{"formula": "Sc5Cu2Bi", "sg": "I4/mcm", "xc": "DFT-r2SCAN", "Drude plasma energy ħΩ_p [eV]": 1.88, "v_F,rms [×10⁵ m/s]": 1.58, "bulk resistivity × electron mean free path [×10⁻¹⁶ Ω m²]": 25.1, "minimum plasma frequency [eV]": 1.60, "maximum plasma energy ħω_p [eV]": 2.35, "resistivity × MFP along the best axis [×10⁻¹⁶ Ω m²]": 17.9}
{"formula": "spinel MnO₄Rh₂", "case": "temperature: 300", "xc": "Boltzmann equation in the hybrid HSE06", "avg. phonon linewidth/frequency (300 K, BTE, HSE06) [%]": 0.30, "coherence fraction κ_C/κ_L at room temperature (HSE06, BTE) [%]": 0.74}
{"formula": "Cl₇MnRb₃", "sg": "P4/mbm", "xc": "r²SCAN+U+rVV10", "density-of-states mass of conduction electrons [m₀]": 4.6, "effective density of states for electrons at room temperature [per cm³]": 2.5e+20, "energy offset of the next same-spin conduction band [eV]": 0.00, "spin splitting between the conduction band edges [eV]": 1.75, "effective mass (holes) [m₀]": 8.2, "density-of-states mass m_d* for holes [m₀]": 16}
{"formula": "Al₃B₄ErO₁₂", "sg": "R32", "case": "at T = 300 K", "xc": "DFT-r2SCAN", "phonon frequency below which 50% of the heat is carried for a grain size of 100 nm [1/cm]": 142, "phonon frequency below which 90% of the heat is carried for a grain size of 100 nm [1/cm]": 334}
{"formula": "Cd₂CuTi₆", "sg": "Fmmm", "case": "uniaxial [010] strain of +2.25%", "xc": "DFT-r2SCAN", "lowest zone-centre optic mode frequency (negative when imaginary) [1/cm]": 85.57}
{"formula": "In2TiO5", "sg": "Pnma", "xc": "DFT-r2SCAN", "ΔH_f [eV atom⁻¹]": -2.40}
{"formula": "Ni5PdSe12", "sg": "C2/m", "xc": "r²SCAN+rVV10", "computed energy gap [eV]": 0.00}
{"formula": "AgLi₃Np₂S₆", "sg": "C2/m", "case": "237Np Mössbauer spectroscopy", "xc": "DFT-r2SCAN", "isomer shift (IS) at the Np site relative to NpAl₂ [mm/s]": -2}
{"formula": "Hf₃Y₂", "sg": "Pbcm", "case": "(100) facet", "xc": "DFT-r2SCAN", "surface energy per unit area [J m-2]": 0.79}
{"formula": "ν-BDyO₃", "sg": "P-1", "case": "at T = 600 K", "xc": "DFT-r2SCAN", "κ_ph [W/(m K)]": 1.8, "κ_L (isotopically pure) [W/(m K)]": 1.9, "phonon thermal conductivity κ_ph in grains of size 100 nm [W/(m K)]": 1.7, "thermal diffusivity α (lattice only) [mm²/s]": 0.58, "heat capacity at constant volume (C_v) [MJ/(m³ K)]": 3.20, "heat-capacity-weighted phonon–phonon linewidth in per cent of frequency": 5.3}
{"formula": "Mg₂O₈Ta₂Ti", "sg": "C2/c", "xc": "r²SCAN+U", "Ti NQCC (absolute value) [MHz]": 30.1, "highest ν_NQR(Ti) [MHz]": 6.12, "main component V_zz of the EFG tensor at Ta [×10²¹ V/m²]": 14.3, "Ta-site field-gradient asymmetry parameter": 0.53, "Ta NQCC (absolute value) [MHz]": 1099, "highest ν_NQR(Ta) [MHz]": 229}
{"formula": "AgTaO3", "sg": "R-3c", "case": "interstitial H, in equilibrium with the phases into which the crystal would decompose", "xc": "r²SCAN with HSE06 band edges", "remark": "further charges may be stable", "defect formation energy at the valence band maximum (q = +1) [eV]": -0.81, "defect formation energy at the valence band maximum (q = -1) [eV]": 5.81}